{"formula": "NaSr2SbO", "sg": "P4/mmm", "xc": "MACE-MPA-0 (machine-learned potential)", "unit cell volume (5 atoms) [Å³]": 124.9}
{"formula": "NbON", "sg": "Pmmn", "xc": "r2SCAN+D3", "unit cell volume [Å³]": 71.28, "number of atoms in the cell": 6}
{"formula": "L12-ordered CuAu₃", "xc": "DFT-r2SCAN", "unit cell volume [Å³]": 64.48, "number of atoms in the cell": 4, "volume per atom [Å³]": 16.12}
{"formula": "cubic GdO₂", "sg": "Fm-3m, no. 225", "xc": "PBEsol+U", "unit cell volume (Z = 4) [Å³]": 161.9}
{"formula": "cubic Nd₆Mg₂₃C", "sg": "Fm-3m, no. 225", "xc": "DFT-r2SCAN", "unit cell volume [Å³]": 2975, "number of formula units Z": 4}
{"formula": "PuRuB4", "sg": "Cmmm", "xc": "PET-OMat-S (machine-learned potential)", "remark": "not the ground state", "unit cell volume (Z = 4) [Å³]": 244.7, "volume per atom [Å³]": 10.19}
{"formula": "K2Sb2TeSe3", "sg": "P1", "xc": "DFT-HSE06", "unit cell volume [Å³]": 289.5, "number of atoms in the cell": 8}
{"formula": "orthorhombic PbAlO(BO₃)", "sg": "Pnma, no. 62", "xc": "DFT-r2SCAN", "unit cell volume [Å³]": 324.8, "number of atoms in the cell": 28, "volume per atom [Å³]": 11.60}